First-principles data

When clinoatacamite Cu2(OH)3Cl is calculated with r²SCAN, the cell volume is 377.3 Å³ and the number of atoms in the cell is 36.
When Ag17Te2 (space group P-1) is calculated with r²SCAN+rVV10, the unit-cell volume is 365.6 Å³ and the number of formula units Z is 1.
When TiNbO4 (space group I-4m2) is calculated with PBE, the unit cell volume is 150.8 Å³ and the number of atoms in the cell is 12.
When tetragonal S1 Se2 Sn4 Te1 (space group P4mm) is calculated with PBEsol, the volume of the unit cell is 217.7 Å³ and the number of atoms in the cell is 8.
We ran PBEsol on rhombohedral N1 S1 Sc2 (space group R-3m) and found that its cell volume (hexagonal axes, 12 atoms) is 166.9 Å³.
When orthorhombic Ca1 Mg14 Sb1 (space group Amm2) is calculated with r²SCAN, the conventional cell volume (32 atoms) is 752.3 Å³.
When tetragonal Mg1 Pt2 Ta1 (space group P4/mmm) is calculated with r²SCAN+SOC, the unit cell volume (Z = 1) is 63.17 Å³ and the volume per atom is 15.79 Å³.
We ran PBEsol on tetragonal Ru5 Sc1 V4 (space group P4/mmm) and found that its unit cell volume (10 atoms) is 136.5 Å³ and its volume per atom is 13.65 Å³.